First-principles data

Task: estimate the DFT-r2SCAN result for AgPbRu2O7 [Imma].
Answer: net magnetic moment 0.00 μB per formula unit

Task: estimate the DFT-r2SCAN result for Na2PtAs [Cmcm].
Answer: net magnetic moment 0.00 μB per formula unit

Q: What does DFT (LDA) give for MnTiO3 [R3c]?
A: The net magnetic moment is 0.00 μB per formula unit.

Q: What does revTPSS give for Zr3Cr2C2N3 [I4mm] (remark: another spin order may be lower)?
A: The net magnetic moment is 5.26 μB per formula unit.

Q: What does r2SCAN+rVV10 give for BaNb2O6 [Pmma]?
A: The net magnetic moment is 0.00 μB per formula unit.

Q: What does DFT-r2SCAN give for TiTaCo2Ir2Zn2 [P-4m2]?
A: The net magnetic moment is 0.00 μB per formula unit.

Q: What does r2SCAN+rVV10 give for V2S3Te [P3m1] (remark: another spin order may be lower)?
A: The net magnetic moment is 2.37 μB per formula unit.

Q: What does DFT-HSE06 give for Sm6ZnCu2Al3 [Cmmm] (remark: another spin order may be lower)?
A: The net magnetic moment is 36.04 μB per formula unit.

Task: estimate the r2SCAN+rVV10 result for ZrW2O8 [C2/m].
Answer: net magnetic moment 0.00 μB per formula unit

Task: estimate the DFT-r2SCAN result for TiTc [Pm-3m].
Answer: net magnetic moment 0.00 μB per formula unit

Task: estimate the optB86b-vdW result for ZnSb2F8 [P2_1/c].
Answer: net magnetic moment 0.00 μB per formula unit

Q: What does PBEsol+U give for Cs2UCl6 [P-3m1]?
A: The net magnetic moment is 2.00 μB per formula unit.

Q: What does rev-vdW-DF2 give for Pb2La4ICl2 [P-3m1]?
A: The net magnetic moment is 0.00 μB per formula unit.

Q: What does DFT-r2SCAN give for SrCo2Si [P6_3/mmc]?
A: The net magnetic moment is 0.00 μB per formula unit.

Q: What does DFT-r2SCAN give for NaRa3RuO6 [R-3c]?
A: The net magnetic moment is 0.00 μB per formula unit.

Q: What does r2SCAN+rVV10 give for Mg2SnS2Cl4 [P-3m1]?
A: The net magnetic moment is 0.00 μB per formula unit.